Calculated properties

In2Se3 in Cmc21 was studied in r²SCAN+rVV10, where its net magnetization equals 0.00 μ_B/atom.